Computed values

PBE predicts that the H₂N–Si(O)–Si–OCH₃ dimer reconstruction has a strain and steric energy of 0.91 eV per dimer and an IP of 4.06 eV.

PBE gives the F-Si-CH₂-Si(NH)(O)-H surface dimer at +2% strain a strain and steric energy of 0.81 eV per dimer and an IP of 4.32 eV.